{"compound": "monoclinic Hf2IrSi2", "space_group": "C2/m", "system": "at 4 GPa", "method": "GGA-PBEsol", "volume [Å³/atom]": 15.9}
{"compound": "MgIn4GaO8", "space_group": "R3m", "method": "r²SCAN", "volume [Å³/atom]": 12.9}